{"compound": "orthorhombic ZnCuGaAl", "space_group": "#67", "method": "r²SCAN", "formation enthalpy [eV/atom]": 0.01}
{"compound": "monoclinic TiGeSi", "space_group": "#15", "method": "r²SCAN", "average volume per atom [Å^3/atom]": 14.9}
{"compound": "monoclinic Na₂Mn₂PaTe₆", "space_group": "#12", "method": "r²SCAN+rVV10", "local magnetic moment on Mn [Bohr magnetons]": 4.27, "local magnetic moment on Pa [Bohr magnetons]": 0.33}
{"compound": "rhombohedral Ac₂Rh", "space_group": "#166", "method": "r²SCAN+rVV10", "ωp [eV]": 3.55, "Fermi-surface rms average of vF [×10⁵ m/s]": 4.86, "ρ0λ product [×10⁻¹⁶ Ω m²]": 19.7, "min. plasma freq. [eV]": 3.26, "ωp,max [eV]": 3.69, "ρλ product along the best axis [×10⁻¹⁶ Ω m²]": 18.4}